MgTiPtCu (F-43m, No. 216); r2SCAN; interband ε2 (0.5 eV) 42; interband ε2 (0.75 eV) 31; interband ε2 (1 eV) 39; interband ε2 (1.25 eV) 33; interband ε2 (1.5 eV) 27; interband ε2 (2 eV) 18